DFT results

* Pd2Au3Ga2 in C2/m, #12: r2SCAN volume 16.1 Å^3/atom